With r2SCAN+rVV10, we obtain for triclinic Nd₂(C₂O₄)₃·6H₂O (space group P1̄, no. 2) an elastic stiffness C45 of -4.1 GPa, an elastic stiffness C46 of -2.6 GPa and an elastic stiffness C56 of 4.6 GPa.
With r2SCAN+rVV10, we obtain for monoclinic TaVTe₄ (space group P2/m, no. 10) an elastic stiffness C11 of 80.6 GPa, an elastic stiffness C12 of 14.8 GPa, an elastic stiffness C13 of 10.7 GPa, an elastic stiffness C22 of 94.3 GPa, an elastic stiffness C23 of 11.6 GPa and an elastic stiffness C33 of 39.2 GPa.
With r2SCAN and HSE06, we obtain for monoclinic BaCu₂(TeO₃)₂Cl₂ (space group P2₁, no. 4) an elastic stiffness C11 of 93.2 GPa, an elastic stiffness C12 of 23.5 GPa, an elastic stiffness C13 of 26.0 GPa, an elastic stiffness C22 of 52.9 GPa, an elastic stiffness C23 of 41.7 GPa and an elastic stiffness C33 of 85.0 GPa.
With r2SCAN, we obtain for orthorhombic Y₄Zn₃Al (space group Pmmm, no. 47) an elastic stiffness C11 of 100 GPa, an elastic stiffness C12 of 47.0 GPa, an elastic stiffness C13 of 48.9 GPa, an elastic stiffness C22 of 132 GPa, an elastic stiffness C23 of 16.2 GPa and an elastic stiffness C33 of 134 GPa.
With r2SCAN+rVV10, we obtain for monoclinic La₄GaAsSe₂ (space group P2/m, no. 10) an elastic stiffness C44 of 51.1 GPa, an elastic stiffness C55 of 53.0 GPa, an elastic stiffness C66 of 37.9 GPa, an elastic stiffness C15 of -19.5 GPa, an elastic stiffness C25 of 22.6 GPa and an elastic stiffness C35 of -0.2 GPa.
Calculations on Ga8As7N (space group F-43m) with r2SCAN yield an elastic stiffness C11 of 122 GPa, an elastic stiffness C12 of 55.1 GPa and an elastic stiffness C44 of 59.3 GPa.
Calculations on orthorhombic Sr₃Ag₂Al₉ (space group Immm, no. 71) with r2SCAN yield an elastic stiffness C11 of 125 GPa, an elastic stiffness C12 of 39.8 GPa, an elastic stiffness C13 of 25.3 GPa, an elastic stiffness C22 of 102 GPa, an elastic stiffness C23 of 33.5 GPa and an elastic stiffness C33 of 114 GPa.
Calculations on orthorhombic NaB₃H₈ (space group Pmn2₁, no. 31) with r2SCAN+rVV10 yield an elastic stiffness C11 of 30.6 GPa, an elastic stiffness C12 of 20.5 GPa, an elastic stiffness C13 of 8.3 GPa, an elastic stiffness C22 of 37.2 GPa, an elastic stiffness C23 of 11.6 GPa and an elastic stiffness C33 of 28.2 GPa.
With r2SCAN+U, we obtain for triclinic Mg₇FeSi₄O₁₆ (space group P1̄, no. 2) an elastic stiffness C11 of 326 GPa, an elastic stiffness C12 of 74.6 GPa, an elastic stiffness C13 of 73.2 GPa, an elastic stiffness C22 of 236 GPa, an elastic stiffness C23 of 76.2 GPa and an elastic stiffness C33 of 203 GPa.
Calculations on tetragonal CrFeRh₂ (space group I4/mmm, no. 139) with r2SCAN yield an elastic stiffness C11 of 305 GPa, an elastic stiffness C12 of 123 GPa, an elastic stiffness C13 of 177 GPa, an elastic stiffness C33 of 297 GPa, an elastic stiffness C44 of 162 GPa and an elastic stiffness C66 of 154 GPa.
With r2SCAN, we obtain for FeCoNiIr (space group Pmmm) an elastic stiffness C11 of 283 GPa, an elastic stiffness C12 of 192 GPa, an elastic stiffness C13 of 207 GPa, an elastic stiffness C22 of 267 GPa, an elastic stiffness C23 of 168 GPa and an elastic stiffness C33 of 298 GPa.
With r2SCAN+rVV10, we obtain for BiPt2Te3 (space group P-3m1) an elastic stiffness C11 of 132 GPa, an elastic stiffness C12 of 54.3 GPa, an elastic stiffness C13 of 39.6 GPa, an elastic stiffness C33 of 67.3 GPa, an elastic stiffness C44 of 32.1 GPa and an elastic stiffness C14 of 12.4 GPa.
Calculations on Be2Sn2As3P (space group C2) with r2SCAN yield an elastic stiffness C11 of 133 GPa, an elastic stiffness C12 of 46.7 GPa, an elastic stiffness C13 of 31.2 GPa, an elastic stiffness C22 of 118 GPa, an elastic stiffness C23 of 48.4 GPa and an elastic stiffness C33 of 133 GPa.
With r2SCAN, we obtain for tetragonal Ba₂InGa₄Ge₃ (space group P4̄m2, no. 115) an elastic stiffness C11 of 72.5 GPa, an elastic stiffness C12 of 58.3 GPa, an elastic stiffness C13 of 29.3 GPa, an elastic stiffness C33 of 89.3 GPa, an elastic stiffness C44 of 31.4 GPa and an elastic stiffness C66 of 27.6 GPa.
With r2SCAN, we obtain for monoclinic Sc₃PTe (space group P2₁/m, no. 11) an elastic stiffness C11 of 133 GPa, an elastic stiffness C12 of 63.1 GPa, an elastic stiffness C13 of 52.2 GPa, an elastic stiffness C22 of 141 GPa, an elastic stiffness C23 of 48.7 GPa and an elastic stiffness C33 of 120 GPa.
Calculations on monoclinic La₄Bi₃Se (space group P2/c, no. 13) with r2SCAN+rVV10 yield an elastic stiffness C46 of 20.2 GPa.